Calculated properties

r2SCAN run on NiCrTiS4 [Cm] finished: unit cell volume = 227.6 Å³, number of formula units Z = 2
PBEsol run on V2WTiO8 [Pm, monoclinic] finished: volume of the conventional unit cell (12 atoms) = 123.9 Å³
r2SCAN run on SnSi23 [Pm-3n] finished: unit cell volume = 1062 Å³, number of atoms in the cell = 48, volume per atom = 22.12 Å³
r2SCAN run on Sr2Pt3Zn4Sn [P-4m2, tetragonal] finished: volume of the conventional unit cell = 202.7 Å³, number of formula units Z = 1